DFT results

- Cu6Ir3Pt (space group P-6m2): PBEsol cell volume V 128.6 Å³, number of atoms in the cell 10
- tetragonal Pt₄NiCuGa₂ intermetallic (space group P4/mmm, tetragonal): r²SCAN cell volume V 110.7 Å³, number of atoms in the cell 8
- monoclinic Rh₇Ir₃ intermetallic (space group C2/m, monoclinic): r²SCAN cell volume V (Z = 2) 277.0 Å³
- tetragonal gallium aluminum nitride Ga₂AlN₃ (space group I4̄m2, tetragonal): r2SCAN+rVV10 cell volume V 131.9 Å³, number of atoms in the cell 12, volume per atom 10.99 Å³
- ZrSiGe2 (space group P3m1): MACE-MPA-0 (machine-learned potential) cell volume V (Z = 3) 290.6 Å³, volume per atom 24.21 Å³
- monoclinic barium tungsten arsenide BaWAs₃ (space group C2/m, monoclinic): PET-OMAD-S (machine-learned potential) cell volume V (20 atoms) 559.8 Å³
- tetragonal AlCu₂BS₄ (space group I4̄, tetragonal): r²SCAN cell volume V 258.4 Å³, number of atoms in the cell 16
- Nb5Mo (space group P-3m1): r2SCAN+SOC cell volume V (6 atoms) 105.3 Å³, volume per atom 17.54 Å³
- tetragonal strontium rhodium copper germanide SrRhCuGe₂ (space group I4̄m2, tetragonal): PBEsol cell volume V (Z = 2) 185.5 Å³
- MnFeGe (space group P4/nmm): r²SCAN cell volume V (6 atoms) 81.30 Å³
- orthorhombic cerium yttrium palladium selenide CeYPdSe₃ (space group Cmcm, orthorhombic): r²SCAN cell volume V (24 atoms) 561.8 Å³
- Mg2AuCu (space group P4/mmm): PET-OMAD-S (machine-learned potential) cell volume V 64.96 Å³, number of atoms in the cell 4
- orthorhombic niobium tungsten vanadium selenide Nb₂WVSe₈ (space group Cmmm, orthorhombic): r2SCAN+rVV10 cell volume V 538.2 Å³, number of atoms in the cell 24, volume per atom 22.42 Å³
- orthorhombic scandium tin lead nitride Sc₈SnPb₃N₂ (space group Amm2, orthorhombic): PBEsol cell volume V 566.7 Å³, number of formula units Z 2
- triclinic CrSb₂F₁₂ (space group P1̄, triclinic): rev-vdW-DF2 cell volume V (Z = 1) 202.9 Å³
- rhombohedral TaS₂ (tantalum disulfide) (space group R3̄m, rhombohedral): r2SCAN+D3 cell volume V (hexagonal axes) 350.3 Å³, number of formula units Z 6
- orthorhombic yttrium rhodium iridium boride YRhIr₂B₂ (space group Cmmm, orthorhombic): r²SCAN cell volume V (12 atoms) 159.2 Å³
- tetragonal Ag₃Ga₄ intermetallic (space group I4/mmm, tetragonal): PBEsol cell volume V (14 atoms) 238.3 Å³, volume per atom 17.02 Å³
- tetragonal ZrHf₂GeO₈ (space group P4̄2m, tetragonal): SevenNet-0 (machine-learned potential) cell volume V 131.7 Å³, number of formula units Z 1
- trigonal AmAlTeO₆ (space group P3̄1c, trigonal): r²SCAN cell volume V 225.5 Å³, number of formula units Z 2, volume per atom 12.53 Å³
- orthorhombic zinc indium aluminum oxide ZnInAlO₄ (space group Imma, orthorhombic): r²SCAN cell volume V (28 atoms) 309.7 Å³
- monoclinic AlGa₂P₂Sb (space group Cm, monoclinic): PBEsol cell volume V (Z = 2) 273.0 Å³
- hexagonal gadolinium nickel boride GdNi₄B (space group P6/mmm, hexagonal): r²SCAN cell volume V (Z = 2) 147.1 Å³
- tetragonal TaAl intermetallic (space group I4₁/amd, tetragonal): r²SCAN cell volume V (Z = 4) 133.2 Å³
- V3GaO8 (space group Cm): PBEsol cell volume V 267.3 Å³, number of atoms in the cell 24, volume per atom 11.14 Å³
- NaLaPd4 (space group F-43m): r²SCAN cell volume V (Z = 4) 452.6 Å³
- Ga3P2As (space group Imm2): MS0 cell volume V 254.0 Å³, number of atoms in the cell 12
- monoclinic SmLaAsTe (space group P2₁/m, monoclinic): PBE cell volume V 241.6 Å³, number of atoms in the cell 8
- cubic CuCd₂ intermetallic (space group Fm3̄m, cubic): LDA cell volume V (12 atoms) 225.4 Å³, volume per atom 18.78 Å³
- cubic PtCu₃ intermetallic (space group Pm3̄m, cubic): PBE cell volume V (4 atoms) 51.88 Å³, volume per atom 12.97 Å³
- goethite (iron oxyhydroxide): r2SCAN+U+rVV10 cell volume V (Z = 4) 137.8 Å³
- rock-salt zinc sulfide: AM05 cell volume V (8 atoms) 126.0 Å³